DFT results

formula; symmetry; method; result
NaAgTe; P4/nmm; PET-OMAD-S (machine-learned potential); "volume of the conventional unit cell 149.4 Å³; number of atoms in the cell 6; volume per atom 24.90 Å³"
MnCd3S4; P-43m; HSE06; unit-cell volume (8 atoms) 197.5 Å³
SnBe3Ru8Cr4; Pm-3m; MACE-MPA-0 (machine-learned potential); "unit cell volume (Z = 1) 202.7 Å³; volume per atom 12.67 Å³"
Ga5Ba4LiSe12; P-421c; B3LYP; "unit cell volume 1305 Å³; number of formula units Z 2; volume per atom 29.67 Å³"
PtLa2BaO5; P4/mbm; r2SCAN; "unit cell volume 283.7 Å³; number of formula units Z 2"
AlSb3O6; Cmc21; r2SCAN; "conventional cell volume (40 atoms) 631.6 Å³; volume per atom 15.79 Å³"
NbMn4Pb; F-43m; HSE12s; "cell volume 477.2 Å³; number of formula units Z 4"
AgNaF4; I4/mcm; PET-MAD-S 1.6 (machine-learned potential); "cell volume V 320.4 Å³; number of formula units Z 4"
PtHfSi; F-43m; PBEsol; "unit cell volume 219.9 Å³; number of formula units Z 4"
Pb2STe; R-3m; PET-MAD-S 1.6 (machine-learned potential); "cell volume (hexagonal axes, 12 atoms) 369.3 Å³; volume per atom 30.78 Å³"
AuNa5Se12; P21; r2SCAN+rVV10; "unit-cell volume 935.3 Å³; number of formula units Z 2"
RuTl2Cl2Br4; C2/m; PET-OMat-S (machine-learned potential); unit-cell volume (Z = 2) 553.2 Å³